Calculated properties

Crystal & Symmetry & Theory & Vibrational free energy (50 K) [meV/atom] & Vibrational free energy (100 K) [meV/atom] & Vibrational free energy (200 K) [meV/atom] & Vibrational free energy (298 K) [meV/atom] & Vibrational free energy (600 K) [meV/atom] & Vibrational free energy (1000 K) [meV/atom] \\
\hline
rhombohedral lanthanum iron aluminum oxide (La$_2$FeAlO$_6$) & R$\bar{3}$ & r2SCAN+U & 63 & 61 & 51 & 34 & -55 & -230 \\
trigonal As2 Co1 O6 & P$\bar{3}$1m & r2SCAN+U & 82 & 82 & 76 & 64 & -4 & -149 \\
hexagonal As4 Ba3 Ca3 P2 & P$\bar{6}$2m & r2SCAN+rVV10 & 25 & 20 & -3 & -37 & -186 & -443 \\
monoclinic Li$_2$SeO$_4$·H$_2$O & P2$_1$ & DFT-r2SCAN & 124 & 123 & 114 & 100 & 26 & -121 \\
rhombohedral platinum telluride (PtTe) & R$\bar{3}$m & r2SCAN+rVV10 & 21 & 15 & -12 & -50 & -211 & -484 \\
hexagonal B1 Cd1 Li1 O3 & P$\bar{6}$ & DFT-r2SCAN & 89 & 87 & 79 & 64 & -13 & -167 \\
monoclinic barium strontium calcium telluride (Ba$_3$SrCa$_2$Te$_6$) & C2/m & r2SCAN+rVV10 & 17 & 9 & -21 & -63 & -236 & -527 \\
Sc2TeSe2 & Immm & r2SCAN+rVV10 & 28 & 23 & 1 & -31 & -175 & -425 \\